r²SCAN run on BiAlTeO₆ in P312, trigonal finished: total spin moment per formula unit = 0.00 μB
PBE+U run on V₃O₅F in Pc, monoclinic finished: net magnetic moment = 4.00 μB/formula unit